{"formula": "Ga4Mg7PbAg4Se16", "sg": "P-4", "xc": "DFT (r2SCAN)", "unit cell volume [Å³]": 842.2, "number of atoms in the cell": 32}
{"formula": "Ta2NO7", "sg": "P-1", "xc": "r2SCAN+rVV10", "unit cell volume (80 atoms) [Å³]": 988.0}
{"formula": "ZrLiNF2", "sg": "R3m", "xc": "rev-vdW-DF2", "unit cell volume (hexagonal axes) [Å³]": 202.5, "number of atoms in the cell": 15}
{"formula": "VNb4Se8", "sg": "P6_3/mmc", "xc": "DFT (r2SCAN)", "unit cell volume [Å³]": 540.0, "number of atoms in the cell": 26}
{"formula": "Ag5Zr", "sg": "P4/mmm", "xc": "DFT (LDA)", "unit cell volume (6 atoms) [Å³]": 100.8, "volume per atom [Å³]": 16.80}
{"formula": "Rh8TlK7Rb16Cl48", "sg": "P-3m1", "xc": "HSEsol", "unit cell volume [Å³]": 2581, "number of atoms in the cell": 80}
{"formula": "Pa3Sb4", "sg": "I-43d", "xc": "r2SCAN+rVV10", "unit cell volume (Z = 4) [Å³]": 768.0, "volume per atom [Å³]": 27.43}
{"formula": "K2IO6N", "sg": "R3", "xc": "DFT (r2SCAN)", "unit cell volume (hexagonal axes, Z = 3) [Å³]": 535.5}
{"formula": "AuK5CS", "sg": "R3m", "xc": "PBE+D3(BJ)", "unit cell volume (hexagonal axes, Z = 3) [Å³]": 868.3}
{"formula": "Cu2LaLiSe3", "sg": "Pnma", "xc": "HSE06+D3", "unit cell volume (28 atoms) [Å³]": 530.3}
{"formula": "AlIn2YN4", "sg": "I-4m2", "xc": "PET-MAD-S 1.6 (machine-learned potential)", "unit cell volume (16 atoms) [Å³]": 195.1}
{"formula": "rock-salt uranium monoxide", "xc": "DFT (PBEsol)", "unit cell volume (Z = 4) [Å³]": 109.9, "volume per atom [Å³]": 13.74}
{"formula": "Li2MgPb", "sg": "Fm-3m", "xc": "rev-vdW-DF2", "unit cell volume (16 atoms) [Å³]": 312.9}
{"formula": "VW3", "sg": "P4/mmm", "xc": "DFT (PBEsol)", "unit cell volume [Å³]": 60.09, "number of formula units Z": 1}
{"formula": "NiIrSr2O6", "sg": "I4/m", "xc": "hybrid DFT (HSE06)", "unit cell volume [Å³]": 242.2, "number of formula units Z": 2}
{"formula": "B3NPAs", "sg": "P3m1", "xc": "DFT (PBEsol)", "unit cell volume (Z = 1) [Å³]": 62.40}